Calculated properties

Ti3Ni2In3 (P-62m) by r²SCAN => magnetic moment 1.95 μB per formula unit